{"formula": "MoNi4P", "sg": "Pmma", "xc": "r2SCAN", "remark": "the magnetic order is undecided", "magnetic moment per formula unit [μB]": 1.83}
{"formula": "NaCu4Sb2", "sg": "R-3m", "xc": "r2SCAN", "magnetic moment per formula unit [μB]": 0.00}
{"formula": "Cd2SiS4", "sg": "I-4", "xc": "r2SCAN+rVV10", "magnetic moment per formula unit [μB]": 0.00}
{"formula": "CdCl2-type iron dichloride", "xc": "PBE0", "remark": "in its own antiferromagnetic order", "magnetic moment per formula unit [μB]": 0.00}
{"formula": "FeCu", "sg": "P4/mmm", "xc": "PBEsol+SOC", "magnetic moment per formula unit [μB]": 2.51}
{"formula": "silver(II) fluorosulfate", "sg": "P-1", "xc": "r2SCAN+rVV10", "magnetic moment per formula unit [μB]": 0.00}
{"formula": "V2WO8", "sg": "Cm", "xc": "PBE+U", "magnetic moment per formula unit [μB]": 0.00}
{"formula": "KCu3Se2", "sg": "P-3m1", "xc": "r2SCAN", "magnetic moment per formula unit [μB]": 0.00}
{"formula": "NaCo2O4H", "sg": "P-3m1", "xc": "r2SCAN", "magnetic moment per formula unit [μB]": 0.00}
{"formula": "Tl2AuSn3S8", "sg": "R3m", "xc": "r2SCAN+rVV10", "magnetic moment per formula unit [μB]": 0.72}
{"formula": "KSnF5", "sg": "P4/mmm", "xc": "r2SCAN", "magnetic moment per formula unit [μB]": 0.00}
{"formula": "KPt2S3", "sg": "R-3m", "xc": "r2SCAN", "magnetic moment per formula unit [μB]": 0.00}
{"formula": "thorium(IV) selenite", "sg": "Pnnm", "xc": "r2SCAN", "magnetic moment per formula unit [μB]": 0.00}
{"formula": "Fe2PdGe", "sg": "P4/mmm", "xc": "r2SCAN", "magnetic moment per formula unit [μB]": 5.71}
{"formula": "Cu3Au-type Ni3Mn", "xc": "PBE", "magnetic moment per formula unit [μB]": 5.14}
{"formula": "TaCo", "sg": "P4/nmm", "xc": "HSEsol", "remark": "another spin order may be lower", "magnetic moment per formula unit [μB]": 1.46}
{"formula": "NaAlSeCl2", "sg": "Ima2", "xc": "r2SCAN", "magnetic moment per formula unit [μB]": 0.00}
{"formula": "CoSi", "sg": "Pmmn", "xc": "PBEsol", "magnetic moment per formula unit [μB]": 0.36}
{"formula": "SrPdN", "sg": "P4_2/mmc", "xc": "PBEsol", "magnetic moment per formula unit [μB]": 0.00}
{"formula": "CeRh3B", "sg": "Pm-3m", "xc": "r2SCAN+rVV10", "remark": "the magnetic order is undecided", "magnetic moment per formula unit [μB]": 0.17}
{"formula": "Pb2HgO2I2", "sg": "C2/m", "xc": "r2SCAN+rVV10", "magnetic moment per formula unit [μB]": 0.00}
{"formula": "Ca3LaAlAs4", "sg": "Pnnm", "xc": "r2SCAN", "magnetic moment per formula unit [μB]": 0.00}
{"formula": "Ba2NiWO6", "sg": "Fm-3m", "xc": "PBEsol", "remark": "in its own antiferromagnetic order", "magnetic moment per formula unit [μB]": 0.00}
{"formula": "pyrite-type CdSe2", "sg": "Pa-3", "xc": "r2SCAN", "magnetic moment per formula unit [μB]": 0.00}